As1 Bi2 S2(010) surface [C2/m, #12], slab thickness = 6.1 Å
functional: HSE06
CBM depth below vacuum: 4.30 eV

triarsenic acid (H₅As₃O₁₀) [P1̄, #2], (111) surface plane, top layer H, then a half-occupied layer of O, a half-occupied layer of O and O, from the bulk band edges
functional: r²SCAN+rVV10
CBM depth below vacuum: 4.78 eV

Cu2 O8 Ti3(110) surface [C2/m, #12], top layer O, then O and Cu, from the bulk band edges
functional: r2SCAN
CBM depth below vacuum: 5.89 eV

Ba1 H8 Mg2 Os1(001) surface [P4₂/mmc, #131], top layer a half-occupied layer of BaH₂, then H, from the bulk band edges
functional: r2SCAN
CBM depth below vacuum: 1.66 eV

Cu2C3N3H5I2 [P-1], (-111) surface, ending in HI over H, from the bulk band edges
functional: HSE06
CBM depth below vacuum: 2.35 eV

monoclinic Cu2SiS3 [Cc], (010) surface, ending in S over CuSiS, from the bulk band edges
functional: r2SCAN
CBM depth below vacuum: 3.74 eV

Mn1 S6 Te2(101̄) surface [C2/m, #12], top layer a half-occupied layer of S, then a half-occupied layer of Te, a half-occupied layer of S, a half-occupied layer of Mn, a half-occupied layer of S, a half-occupied layer of Te, a half-occupied layer of S and S, from the bulk band edges
functional: HSE06
CBM depth below vacuum: 5.17 eV

MgCd2SSe2 [Immm], (001) surface, 11.7 Å film
functional: HSEsol
CBM depth below vacuum: 4.97 eV

Cr1 K1 O7 V2(100) surface [P2/c, #13], top layer a half-occupied layer of K, then O, from the bulk band edges
functional: r²SCAN+U
CBM depth below vacuum: 2.56 eV

Hf2 S10 Sn1 Zr2 [C2/m, #12], 2D form, 2L
functional: HSE06+D3(BJ)
CBM depth below vacuum: 5.40 eV

YMoN3 [Pmc21], (010) surface, 11.8 Å film
functional: PBEsol
CBM depth below vacuum: 3.95 eV

Ag1 F5 Si1(111̄) surface [C2/c, #15], top layer Ag, then F, from the bulk band edges
functional: r2SCAN
CBM depth below vacuum: 3.00 eV

Ba1 Fe1 N2(110) surface [Cmce, #64], top layer BaN, then N, from the bulk band edges
functional: HSE06
CBM depth below vacuum: 2.28 eV

Ba3 Cl2 Er2 O5(001) surface [I4/mmm, #139], top layer Cl, then Ba, from the bulk band edges
functional: HSE06
remark: 4f levels left out
CBM depth below vacuum: 1.26 eV

Ho3PON4 [I4/mcm], (101) surface, ending in half a plane of ON2 over Ho, N, HoP, N, Ho, ON2 and Ho, from the bulk band edges
functional: r2SCAN
remark: 4f levels left out
CBM depth below vacuum: 2.66 eV

Co1 Ge1 S1(100) surface [P2₁/c, #14], top layer S, then Co, from the bulk band edges
functional: r2SCAN
CBM depth below vacuum: 5.12 eV

Cd1 Mg1 S2(114) surface [P4̄m2, #115], top layer Cd1 Mg1 S2, then Cd1 Mg1 S2, from the bulk band edges
functional: HSE06
CBM depth below vacuum: 3.83 eV

Ni1 O12 P4 Zn1(100) surface [C2/c, #15], top layer O, then PO, from the bulk band edges
functional: HSE06
CBM depth below vacuum: 3.64 eV

cadmium monosulfide (CdS) [R3m, #160], (112̄0) surface plane, top layer CdS, then CdS, from the bulk band edges
functional: HSE06
CBM depth below vacuum: 4.49 eV
expt.: CdS (P63mc): surface electron affinity 4.5 eV

Al2 Cu2 S1 Se3(201̄) surface [C2, #5], top layer Cu, then S, from the bulk band edges
functional: r2SCAN
CBM depth below vacuum: 3.60 eV

Cr1 La1 O1 Se2(010) surface [C2/m, #12], slab thickness = 5.8 Å
functional: r2SCAN
CBM depth below vacuum: 3.45 eV

Pt3 S8 Sn1, neutral antisite Sn on the Pt sublattice (site 1 of 2) in a sheet, supercell size: 36 atoms
functional: TASK
CBM depth below vacuum: 4.46 eV

lutetium disilicate (Lu₂Si₂O₇) [P2₁/c, #14], (010) surface plane, top layer O, then O and Lu, from the bulk band edges
functional: HSE06
CBM depth below vacuum: 1.75 eV

Al1 Cd1 Cu1 Te3(010) surface [Cm, #8], top layer Al1 Cd1 Cu1 Te3, then Al1 Cd1 Cu1 Te3, from the bulk band edges
functional: r²SCAN+rVV10
CBM depth below vacuum: 3.80 eV